DFT results

CoP2 (P21/c), holes / r2SCAN + SOC (remark: The undoped crystal's own electrons and holes change the coefficient by 10 μV/K or more up to 10¹⁹ per cm³ at 600 K and up to 10²⁰ at 900 K, and the second set's often at heavier doping and lower temperature too. Those values hang on the gap, and on giving electrons and holes the same relaxation time. r2SCAN usually makes a gap too narrow. HSE06 gives these bands a gap of 0.77 eV) / thermopower S with 1e+18 carriers/cm³ at 900 K 60 uV/K / thermopower S with 1e+19 carriers/cm³ at 900 K 172 uV/K / thermopower S with 1e+20 carriers/cm³ at 900 K 308 uV/K / thermopower S with 1e+21 carriers/cm³ at 900 K 157 uV/K
CdAg2SiTe2Se2 (C2), electrons / HSE06 + SOC / thermopower S with 1e+18 carriers/cm³ at 900 K -390 uV/K / thermopower S with 1e+19 carriers/cm³ at 900 K -206 uV/K / thermopower S with 1e+20 carriers/cm³ at 900 K -103 uV/K
WTe2 (tungsten ditelluride) (P-6m2), electrons / r2SCAN + SOC (remark: The undoped crystal's own electrons and holes change the coefficient by 10 μV/K or more up to 10¹⁹ per cm³ at 900 K, and the second set's often at heavier doping and lower temperature too. Those values hang on the gap, and on giving electrons and holes the same relaxation time. r2SCAN usually makes a gap too narrow) / thermopower S with 1e+18 carriers/cm³ at 900 K -237 uV/K / thermopower S with 1e+19 carriers/cm³ at 900 K -499 uV/K / thermopower S with 1e+20 carriers/cm³ at 900 K -331 uV/K / thermopower S with 1e+21 carriers/cm³ at 900 K -147 uV/K
rhombohedral AlBiO3, holes / r2SCAN + SOC / thermopower S with 1e+18 carriers/cm³ at 900 K 873 uV/K / thermopower S with 1e+19 carriers/cm³ at 900 K 675 uV/K / thermopower S with 1e+20 carriers/cm³ at 900 K 477 uV/K / thermopower S with 1e+21 carriers/cm³ at 900 K 279 uV/K
AgScC2O6 (C2/c), holes / HSE06 + SOC (remark: The holes are so heavy that they may hop rather than move in bands, which the calculation assumes) / thermopower S with 1e+18 carriers/cm³ at 900 K 840 uV/K / thermopower S with 1e+19 carriers/cm³ at 900 K 642 uV/K / thermopower S with 1e+20 carriers/cm³ at 900 K 443 uV/K / thermopower S with 1e+21 carriers/cm³ at 900 K 243 uV/K
α-magnesium sesquicarbide, electrons / r2SCAN + SOC / thermopower S with 1e+18 carriers/cm³ at 900 K -634 uV/K / thermopower S with 1e+19 carriers/cm³ at 900 K -436 uV/K / thermopower S with 1e+20 carriers/cm³ at 900 K -244 uV/K / thermopower S with 1e+21 carriers/cm³ at 900 K -90 uV/K
AlGaTe3 (Cc), holes / r2SCAN + SOC (remark: The undoped crystal's own electrons and holes change the coefficient by 10 μV/K or more up to 10¹⁸ per cm³ at 900 K, and the second set's often at heavier doping and lower temperature too. Those values hang on the gap, and on giving electrons and holes the same relaxation time. r2SCAN usually makes a gap too narrow. HSE06 gives these bands a gap of 1.23 eV) / thermopower S with 1e+18 carriers/cm³ at 900 K 422 uV/K / thermopower S with 1e+19 carriers/cm³ at 900 K 432 uV/K / thermopower S with 1e+20 carriers/cm³ at 900 K 249 uV/K / thermopower S with 1e+21 carriers/cm³ at 900 K 102 uV/K
ordered GeTe0.25Se0.75 (Pmn2_1), holes / HSE06 + SOC / thermopower S with 1e+18 carriers/cm³ at 900 K 404 uV/K / thermopower S with 1e+19 carriers/cm³ at 900 K 470 uV/K / thermopower S with 1e+20 carriers/cm³ at 900 K 284 uV/K / thermopower S with 1e+21 carriers/cm³ at 900 K 119 uV/K
HfAl2O5 (Cmcm), holes / HSE06 + SOC / thermopower S with 1e+18 carriers/cm³ at 900 K 787 uV/K / thermopower S with 1e+19 carriers/cm³ at 900 K 588 uV/K / thermopower S with 1e+20 carriers/cm³ at 900 K 392 uV/K / thermopower S with 1e+21 carriers/cm³ at 900 K 209 uV/K
Cd2HgO3 (Imm2), electrons / r2SCAN + SOC (remark: The undoped crystal's own electrons and holes change the coefficient by 10 μV/K or more up to 10¹⁹ per cm³ at 300 K, up to 10¹⁹ at 600 K and up to 10²⁰ at 900 K, and the second set's often at heavier doping and lower temperature too. Those values hang on the gap, and on giving electrons and holes the same relaxation time. r2SCAN usually makes a gap too narrow. HSE06 gives these bands a gap of 0.29 eV) / thermopower S with 1e+18 carriers/cm³ at 900 K -54 uV/K / thermopower S with 1e+19 carriers/cm³ at 900 K -58 uV/K / thermopower S with 1e+20 carriers/cm³ at 900 K -85 uV/K
CuMg2AlSe4 (I-42m), holes / HSE06 + SOC / thermopower S with 1e+18 carriers/cm³ at 900 K 797 uV/K / thermopower S with 1e+19 carriers/cm³ at 900 K 599 uV/K / thermopower S with 1e+20 carriers/cm³ at 900 K 402 uV/K / thermopower S with 1e+21 carriers/cm³ at 900 K 218 uV/K
Al4Ga2O9 (P-3c1), electrons / HSE06 + SOC / thermopower S with 1e+18 carriers/cm³ at 900 K -509 uV/K / thermopower S with 1e+19 carriers/cm³ at 900 K -313 uV/K / thermopower S with 1e+20 carriers/cm³ at 900 K -136 uV/K
In2CuAgSe4 (I-4), holes / r2SCAN + SOC (remark: The undoped crystal's own electrons and holes change the coefficient by 10 μV/K or more up to 10¹⁸ per cm³ at 300 K, up to 10¹⁹ at 600 K and up to 10²⁰ at 900 K, and the second set's often at heavier doping and lower temperature too. Those values, of which some even have their sign reversed, hang on the gap, and on giving electrons and holes the same relaxation time. r2SCAN usually makes a gap too narrow. HSE06 gives these bands a gap of 0.77 eV) / thermopower S with 1e+18 carriers/cm³ at 900 K -81 uV/K / thermopower S with 1e+19 carriers/cm³ at 900 K -22 uV/K / thermopower S with 1e+20 carriers/cm³ at 900 K 273 uV/K / thermopower S with 1e+21 carriers/cm³ at 900 K 160 uV/K
VTiAgO5 (C2/c), electrons / r2SCAN + SOC / thermopower S with 1e+18 carriers/cm³ at 900 K -713 uV/K / thermopower S with 1e+19 carriers/cm³ at 900 K -516 uV/K / thermopower S with 1e+20 carriers/cm³ at 900 K -321 uV/K / thermopower S with 1e+21 carriers/cm³ at 900 K -145 uV/K
α-AgSbS2 (C2/c), electrons / HSE06 + SOC / thermopower S with 1e+18 carriers/cm³ at 900 K -649 uV/K / thermopower S with 1e+19 carriers/cm³ at 900 K -451 uV/K / thermopower S with 1e+20 carriers/cm³ at 900 K -255 uV/K / thermopower S with 1e+21 carriers/cm³ at 900 K -82 uV/K
CsK2PdF5 (P4/mbm), holes / HSE06 + SOC (remark: The holes are so heavy that they may hop rather than move in bands, which the calculation assumes) / thermopower S with 1e+18 carriers/cm³ at 900 K 862 uV/K / thermopower S with 1e+19 carriers/cm³ at 900 K 664 uV/K / thermopower S with 1e+20 carriers/cm³ at 900 K 466 uV/K / thermopower S with 1e+21 carriers/cm³ at 900 K 266 uV/K
MgScRhO4 (Imma), holes / r2SCAN + SOC / thermopower S with 1e+18 carriers/cm³ at 900 K 737 uV/K / thermopower S with 1e+19 carriers/cm³ at 900 K 545 uV/K / thermopower S with 1e+20 carriers/cm³ at 900 K 349 uV/K / thermopower S with 1e+21 carriers/cm³ at 900 K 171 uV/K
titanite-type AlCaSiO4F, electrons / r2SCAN + SOC / thermopower S with 1e+18 carriers/cm³ at 900 K -548 uV/K / thermopower S with 1e+19 carriers/cm³ at 900 K -351 uV/K / thermopower S with 1e+20 carriers/cm³ at 900 K -167 uV/K
Ba3Ga3TaSi2O14 (BTGS) (P321), electrons / r2SCAN + SOC / thermopower S with 1e+18 carriers/cm³ at 900 K -636 uV/K / thermopower S with 1e+19 carriers/cm³ at 900 K -439 uV/K / thermopower S with 1e+20 carriers/cm³ at 900 K -250 uV/K / thermopower S with 1e+21 carriers/cm³ at 900 K -94 uV/K
C5H5Cs (cesium cyclopentadienide) (Pnma), electrons / r2SCAN + SOC / thermopower S with 1e+18 carriers/cm³ at 900 K -721 uV/K / thermopower S with 1e+19 carriers/cm³ at 900 K -523 uV/K / thermopower S with 1e+20 carriers/cm³ at 900 K -326 uV/K / thermopower S with 1e+21 carriers/cm³ at 900 K -142 uV/K
InSb2S4Cl (C2/m), electrons / HSE06 + SOC / thermopower S with 1e+18 carriers/cm³ at 900 K -616 uV/K / thermopower S with 1e+19 carriers/cm³ at 900 K -418 uV/K / thermopower S with 1e+20 carriers/cm³ at 900 K -220 uV/K / thermopower S with 1e+21 carriers/cm³ at 900 K -59 uV/K
Y2CaF8 (Fmm2), holes / r2SCAN + SOC (remark: The holes are so heavy that they may hop rather than move in bands, which the calculation assumes) / thermopower S with 1e+18 carriers/cm³ at 900 K 912 uV/K / thermopower S with 1e+19 carriers/cm³ at 900 K 714 uV/K / thermopower S with 1e+20 carriers/cm³ at 900 K 516 uV/K / thermopower S with 1e+21 carriers/cm³ at 900 K 319 uV/K
TiPb9O11 (P4), holes / r2SCAN + SOC / thermopower S with 1e+18 carriers/cm³ at 900 K 731 uV/K / thermopower S with 1e+19 carriers/cm³ at 900 K 532 uV/K / thermopower S with 1e+20 carriers/cm³ at 900 K 334 uV/K / thermopower S with 1e+21 carriers/cm³ at 900 K 141 uV/K
BaTi2O5 (barium dititanate) (Pnma), electrons / HSE06 + SOC / thermopower S with 1e+18 carriers/cm³ at 900 K -739 uV/K / thermopower S with 1e+19 carriers/cm³ at 900 K -540 uV/K / thermopower S with 1e+20 carriers/cm³ at 900 K -343 uV/K / thermopower S with 1e+21 carriers/cm³ at 900 K -156 uV/K